First-principles data

Q: What does r2SCAN meta-GGA give for the 193Ir Mössbauer spectrum of CoRhIr [Imm2]?
A: The Ir IS vs. Ir metal is 0.74 mm/s.

Q: What does r2SCAN meta-GGA give for recoil-free γ-ray resonance absorption by iridium-193 in TaFe2Ir [P4/mmm]?
A: The Ir IS vs. Ir metal is 1.35 mm/s.

Q: What does r2SCAN meta-GGA give for recoil-free γ-ray resonance absorption by iridium-193 in MgIr3B [R-3m]?
A: The Ir IS vs. Ir metal is -0.01 mm/s.

Q: What does r2SCAN meta-GGA give for recoil-free γ-ray resonance absorption by iridium-193 in Cs2LiIr(CN)6 [Fm-3m]?
A: The Ir IS vs. Ir metal is 0.35 mm/s and the Ir quadrupole splitting is 0.00 mm/s.

Q: What does r²SCAN+rVV10 give for recoil-free γ-ray resonance absorption by iridium-193 in Cs2RbIrBr6 [Fm-3m]?
A: The Ir IS vs. Ir metal is -1.98 mm/s and the Ir quadrupole splitting is 0.00 mm/s.

Q: What does r2SCAN meta-GGA give for recoil-free γ-ray resonance absorption by iridium-193 in IrAsP [P21/c]?
A: The Ir IS vs. Ir metal is 0.13 mm/s.

Task: estimate the r2SCAN meta-GGA result for recoil-free γ-ray resonance absorption by iridium-193 in Y3RuIr2In2Sn [Amm2].
Answer: Ir IS vs. Ir metal 1.27 mm/s

Task: estimate the r2SCAN meta-GGA result for the 193Ir Mössbauer spectrum of Sr2Ag2IrO6 [C2/m].
Answer: Ir IS vs. Ir metal 0.71 mm/s

Q: What does r2SCAN meta-GGA give for the 193Ir Mössbauer spectrum of YIrIn4Ga [P4/mmm]?
A: The Ir IS vs. Ir metal is -0.68 mm/s.

Task: estimate the r2SCAN meta-GGA result for the 193Ir Mössbauer spectrum of Ba3Gd2IrO9 [P-3m1].
Answer: Ir IS vs. Ir metal 0.94 mm/s

Q: What does r2SCAN meta-GGA give for recoil-free γ-ray resonance absorption by iridium-193 in Pa2Ir6B [Fm-3m]?
A: The Ir IS vs. Ir metal is 0.22 mm/s.

Task: estimate the r2SCAN meta-GGA result for the 193Ir Mössbauer spectrum of HfNiIr [Cmcm].
Answer: Ir IS vs. Ir metal 1.06 mm/s

Task: estimate the r2SCAN meta-GGA result for recoil-free γ-ray resonance absorption by iridium-193 in Fe2IrPt8 [C2/m].
Answer: Ir IS vs. Ir metal -0.86 mm/s

Q: What does r2SCAN meta-GGA give for recoil-free γ-ray resonance absorption by iridium-193 in Ir6Al2B [Fm-3m]?
A: The Ir IS vs. Ir metal is -0.29 mm/s.

Q: What does r2SCAN meta-GGA give for recoil-free γ-ray resonance absorption by iridium-193 in ScNiIrSn [F-43m]?
A: The Ir IS vs. Ir metal is 0.24 mm/s.

Q: What does r2SCAN meta-GGA give for the 193Ir Mössbauer spectrum of BaRuIrB2 [I-4m2]?
A: The Ir IS vs. Ir metal is 0.60 mm/s.

Task: estimate the r2SCAN meta-GGA result for recoil-free γ-ray resonance absorption by iridium-193 in Ca2CuIrN2 [Pmmm].
Answer: Ir IS vs. Ir metal 1.96 mm/s

Task: estimate the r2SCAN meta-GGA result for the 193Ir Mössbauer spectrum of Hf2Ni2Ir2ZnAl [P-4m2].
Answer: Ir IS vs. Ir metal 1.42 mm/s

Task: estimate the r2SCAN meta-GGA result for recoil-free γ-ray resonance absorption by iridium-193 in VWIr2 [Cmmm].
Answer: Ir IS vs. Ir metal 1.05 mm/s

Task: estimate the r2SCAN meta-GGA result for recoil-free γ-ray resonance absorption by iridium-193 in Ca3IrIn [Fmmm].
Answer: Ir IS vs. Ir metal 1.67 mm/s

Task: estimate the r2SCAN meta-GGA result for recoil-free γ-ray resonance absorption by iridium-193 in MgIr4Zn2Ge [P4/mmm].
Answer: Ir IS vs. Ir metal -1.04 mm/s

Q: What does r2SCAN meta-GGA give for recoil-free γ-ray resonance absorption by iridium-193 in MnIrPt14 [Amm2]?
A: The Ir IS vs. Ir metal is -0.44 mm/s.

Task: estimate the r2SCAN meta-GGA result for recoil-free γ-ray resonance absorption by iridium-193 in La6Ir2PtAu3 [C2/m].
Answer: Ir IS vs. Ir metal 3.64 mm/s

Q: What does r2SCAN meta-GGA give for the 193Ir Mössbauer spectrum of Ba3InIr2O9 [P63/mmc]?
A: The Ir IS vs. Ir metal is -0.53 mm/s.

Task: estimate the r2SCAN meta-GGA result for recoil-free γ-ray resonance absorption by iridium-193 in Ca8IrSn2 [C2/m].
Answer: Ir IS vs. Ir metal 1.65 mm/s

Task: estimate the r2SCAN meta-GGA result for recoil-free γ-ray resonance absorption by iridium-193 in Ba8IrPdPt2 [Cmmm].
Answer: Ir IS vs. Ir metal 3.01 mm/s

Q: What does r2SCAN meta-GGA give for recoil-free γ-ray resonance absorption by iridium-193 in Rh2IrInB [P4/mmm]?
A: The Ir IS vs. Ir metal is -1.03 mm/s.

Q: What does r2SCAN meta-GGA give for recoil-free γ-ray resonance absorption by iridium-193 in CuFeIrS4 [Imma]?
A: The Ir IS vs. Ir metal is -0.53 mm/s.